Within GGA-PBE, 2H-carborundum (P = 1.5 GPa) is found to have a frequency of the lowest Γ-point optical mode (negative values denote imaginary frequencies) of 257.0 cm⁻¹.